Calculated properties

Compound  Symmetry  Method  Calculated smallest direct gap [eV]  Calculated electronic band gap E$_g$ with SOC included [eV]
GdSbO$_2$Br$_2$  P4mm  r2SCAN+rVV10  2.62  1.88